DFT results

Q: What does r2SCAN give for HfCu3Se2S2 (Cmm2)?
A: The cell volume V is 353.4 Å³ and the number of formula units Z is 2.

Task: estimate the HISS result for LaInSe2 (Pmn21).
Answer: volume of the unit cell (Z = 2) 214.3 Å³

Task: estimate the PBE result for CuAu-type InGaAs2.
Answer: cell volume (4 atoms) 106.5 Å³

Q: What does vdW-DF-C09 give for In2NAs (R3m)?
A: The volume of the unit cell (hexagonal axes, Z = 3) is 262.6 Å³.

Q: What does r2SCAN give for hexagonal close-packed zinc?
A: The volume of the conventional unit cell is 28.79 Å³ and the number of atoms in the cell is 2.

Q: What does r2SCANh give for Ba3ZnO4 (Pnma)?
A: The unit cell volume (Z = 4) is 566.7 Å³.

Task: estimate the GFN1-xTB (tight binding) result for GeSi7 (R-3m).
Answer: volume of the unit cell (hexagonal axes, 24 atoms) 561.1 Å³

Task: estimate the PET-MAD-S 1.6 (machine-learned potential) result for Pb2MgSe2Te (P-3m1).
Answer: unit cell volume 168.8 Å³ and number of atoms in the cell 6

Q: What does r2SCAN give for Tl8HfMo6O24 (C2/m)?
A: The unit cell volume is 1409 Å³ and the number of formula units Z is 2.

Q: What does PBEsol give for Rb2Al2SiGe (Amm2) (remark: doubtful: two programs disagree under PBEsol)?
A: The conventional cell volume is 360.1 Å³, the number of formula units Z is 2 and the volume per atom is 30.01 Å³.

Task: estimate the r2SCAN result for CuGePS (R3m).
Answer: unit cell volume (hexagonal axes) 224.5 Å³, number of formula units Z 3 and volume per atom 18.71 Å³

Task: estimate the Stillinger-Weber (force field) result for Cd4Hg2SeS5 (P3m1).
Answer: unit cell volume 304.7 Å³, number of formula units Z 1 and volume per atom 25.39 Å³

Task: estimate the PET-OMat-S+D3(BJ) (machine-learned potential) result for CdZnS2 (P-4m2).
Answer: unit-cell volume 88.66 Å³, number of formula units Z 1 and volume per atom 22.16 Å³

Q: What does r2SCAN give for Ti2WPt (Fm-3m)?
A: The cell volume V is 246.8 Å³, the number of atoms in the cell is 16 and the volume per atom is 15.42 Å³.

Q: What does r2SCAN+D3(BJ)-ATM give for V5Si (Cmmm)?
A: The unit-cell volume is 154.5 Å³ and the number of formula units Z is 2.

Task: estimate the HSEsol+SOC result for Pt2Ag5 (C2/m).
Answer: cell volume V 225.3 Å³ and number of formula units Z 2

Task: estimate the PBEsol result for Mg3Sc (Pm-3m).
Answer: unit-cell volume (4 atoms) 89.93 Å³

Q: What does r2SCAN give for LaMg3Al8 (P3m1)?
A: The volume of the conventional unit cell (Z = 1) is 233.0 Å³.

Q: What does r2SCAN give for TiSe (titanium monoselenide) (I4_1md)?
A: The unit cell volume (8 atoms) is 136.6 Å³.

Q: What does r2SCAN give for In2Sn3Si2 (P1)?
A: The volume of the unit cell is 2190 Å³ and the number of atoms in the cell is 77.

Q: What does r2SCAN+U give for CuMnRh2O5 (P-6m2)?
A: The conventional cell volume is 100.9 Å³, the number of atoms in the cell is 9 and the volume per atom is 11.21 Å³.

Q: What does HSE12 give for V6AgNi (Pm-3)?
A: The unit cell volume (8 atoms) is 105.0 Å³.

Q: What does PBE give for LaNiGeSi (Pnma)?
A: The conventional cell volume is 304.5 Å³ and the number of atoms in the cell is 16.

Q: What does PBE+U give for CsFe3F10 (Pma2)?
A: The volume of the unit cell (28 atoms) is 392.6 Å³ and the volume per atom is 14.02 Å³.

Task: estimate the HSE06 result for ZrV2 (P6/mmm).
Answer: conventional cell volume 50.14 Å³ and number of formula units Z 1

Task: estimate the r2SCAN+rVV10 result for CdC6H9N9·3H2O (Cc).
Answer: volume of the conventional unit cell 1197 Å³ and number of atoms in the cell 136

Q: What does r2SCAN give for Be5ZnO6 (P31m)?
A: The cell volume (12 atoms) is 90.55 Å³.

Q: What does r2SCAN+rVV10 give for LiCu3Se3 (P21/m)?
A: The unit cell volume is 259.7 Å³ and the number of atoms in the cell is 14.

Q: What does PET-OMat-S (machine-learned potential) give for La2Ge (P63/mmc)?
A: The conventional cell volume (Z = 2) is 170.4 Å³ and the volume per atom is 28.40 Å³.

Task: estimate the PET-MAD-S 1.6 (machine-learned potential) result for HfSi2 (hafnium disilicide) (Fddd).
Answer: volume of the unit cell 383.8 Å³ and number of atoms in the cell 24

Task: estimate the PBE+U result for Cr2Sb3Nb3O14 (R-3m).
Answer: volume of the unit cell (hexagonal axes, Z = 3) 794.0 Å³

Q: What does PBE give for B2 VRu?
A: The unit cell volume (Z = 1) is 27.18 Å³ and the volume per atom is 13.59 Å³.